Calculations on ZnGa2SeSTe2 (P1, No. 1) ((100)-plane biaxial strain: -1%) with WC yield a calculated Eg (direct) of 1.213 eV.
Calculations on CaSi on BeTe(110) with r2SCAN yield an interfacial energy γ of -1.17 J m⁻².
In experiments on SiC (2H, P63mc), the refractive index is 2.6686 (at 500 nm). In experiments on SiC (phase not stated), the size of the birefringence is 0.043 (single crystal, at 589 nm). In experiments on SiC (zincblende, F-43m), the electronic permittivity is 6.48. With r2SCAN, we obtain for 14H-SiC an electronic dielectric constant of 6.60, an ε_ion of 3.31, a RI of 2.57, a n_max − n_min of 0.034, a normal-incidence reflectance below the band gap of 0.193 and an optical polarizability of 3.21 Å³ per formula unit.
With N12, we obtain for Hf2ZrN (Immm, No. 71) a volume of 17 Å3/atom.
With r2SCAN+rVV10, we obtain for Nb2NiSe5 (Cmcm, No. 63) a mean Bader atomic volume of nickel of 12.2 Å3, a mean Bader atomic volume of niobium of 13.0 Å3 and a mean Bader atomic volume of selenium of 27.6 Å3.
Calculations on K2CdHfS4 (P2/m) with r2SCAN yield an electron density-of-states effective mass of 1.6 mₑ, a Nc at room temperature of 5e+19 cm⁻³, an energy difference between the first and second conduction bands of 0.95 eV, an effective mass of holes of 0.71 mₑ, a mh* (DOS) of 1.1 mₑ and a Nv at room temperature of 3e+19 cm⁻³.
With r2SCAN, we obtain for S substituting for P in BaPd2P4 (I4/mmm, No. 139) (sublattice concentration 1/16) a substitution energy of 0.5 eV.
With MACE-MPA-0 (machine-learned potential), we obtain for Ba2BiSbO6 (R-3) (remark: doubtful: the cell is unstable against strain in DFT) a polycrystalline shear modulus in the Voigt-Reuss-Hill approximation of 43.93 GPa, a modulus of elasticity (Hill average) of 117.5 GPa, a C11 of 185.0 GPa, a C12 of 109.8 GPa, a C13 of 82.08 GPa and a C33 of 173.4 GPa.
Calculations on BaSrPt2 (Amm2) with r2SCAN yield a closest Pt–Pt contact distance of 2.79 Å, a minimum Sr–Pt interatomic distance of 3.18 Å and a minimum Ba–Pt interatomic distance of 3.22 Å.
With r2SCAN, we obtain for Sc5TaN6 (C2/m, No. 12) a rigidity modulus of 182 GPa, a modulus of elasticity of 435 GPa, a Poisson's ratio (μ) of 0.19, a density ρ of 6.10 g/cm3, a bulk modulus of 235 GPa and an elastic anisotropy (universal index) of 0.00.
With r2SCAN, we obtain for Heusler Co2MnGa (at 600 kelvin) a median heat-carrier MFP of 13 nm, a median vg (heat carriers) of 2.8 km s⁻¹ and a τ_median of heat-conducting phonons of 4.7 ps.
With r2SCAN, we obtain for TcAl6 (Cmcm, No. 63) a n(Tc 4d) per atom summed over filled states of 6.6, a Tc 4d-band center vs. EF (occupied states) of -2.47 eV, a n(Al 3p) per atom summed over filled states of 2.1 and an Al 3p-band center vs. EF (occupied states) of -4.08 eV.
Calculations on ScPd2Ge3 (I4/mmm, No. 139) with r2SCAN yield a Vzz(Sc) of 0.96 ×10²¹ V/m², a Sc quadrupolar asymmetry parameter ηQ of 0.00, a modulus of the scandium nuclear quadrupole coupling e²Qq/h of 5.11 MHz and a highest pure quadrupole resonance frequency of scandium of 1.10 MHz.
Calculations on a (100)-oriented SnGe2O6 surface (C2/c, No. 15) (terminated by O over O and Ge and, on the other side, terminated by O over Sn) with r2SCAN yield a mean surface energy γ of 0.81 J m⁻², an E − E_VBM of occupied surface states of 0.56 eV, an onset of empty surface states below the bulk CB edge of 0.23 eV and an azimuthally averaged mean surface stress (tensile > 0) of 1.7 N/m.
With r2SCAN+rVV10, we obtain for NaCl-type TmN(100) covered by tetragonal AlGaAs2(100) [zincblende (110)] an ideal work of separation (W_sep) of 0.865 J m⁻², a minimum atom–atom distance between film and substrate of 1.94 Å and an interfacial dipole shift of 2.08 eV.
With r2SCAN, we obtain for a (010)-oriented Y2Ni3B6 surface (Cmmm, No. 65) (d_slab = 8.6 Å) a calculated band gap Eg of 0.0 eV.